Hg$_{2}$O (space group No. 11), temperature: 600, doping: 20
functional: scattering in proportion to the density of states in r²SCAN with spin-orbit coupling
Seebeck coefficient α with DOS-proportional scattering at an n-type carrier density of 10²⁰ cm⁻³ and 600 K: -181 μV/K
thermoelectric power for 10²⁰ holes/cm³ at 600 K in the DOS scattering model: 167 μV/K

PtUO$_{4}$ (space group No. 12), temperature: 600, doping: 20
functional: scattering in proportion to the density of states in r²SCAN with spin-orbit coupling
Seebeck coefficient α with DOS-proportional scattering at an n-type carrier density of 10²⁰ cm⁻³ and 600 K: -392 μV/K
thermoelectric power for 10²⁰ holes/cm³ at 600 K in the DOS scattering model: 282 μV/K